We ran strained cells' levels (r2SCAN, without spin-orbit coupling) on Zn₂SnGeAs₄ (I4̄) and found that its deformation potential Ξ of the conduction band is 7.2 eV.